DFT results

We ran r2SCAN on Ga2Ir3Nb in P4/mmm and found that its interband ε2 (0.5 eV) is 18, its interband ε2 (0.75 eV) is 13, its interband ε2 (1 eV) is 9.1, its interband ε2 (1.25 eV) is 9.1, its interband ε2 (1.5 eV) is 16 and its interband ε2 (2 eV) is 24. When GaIn2Ca2 in C2/m is calculated with r2SCAN, the interband ε2 (0.5 eV) is 23, the interband ε2 (0.75 eV) is 20, the interband ε2 (1 eV) is 21, the interband ε2 (1.25 eV) is 24, the interband ε2 (1.5 eV) is 29 and the interband ε2 (2 eV) is 26. We ran r2SCAN on Pt4Lu3 in R-3 and found that its interband ε2 (3 eV) is 12 and its interband ε2 (5 eV) is 7.4. When PdTiHf in P4/nmm is calculated with r2SCAN, the interband ε2 (0.5 eV) is 30, the interband ε2 (0.75 eV) is 40, the interband ε2 (1 eV) is 39, the interband ε2 (1.25 eV) is 33, the interband ε2 (1.5 eV) is 35 and the interband ε2 (2 eV) is 23.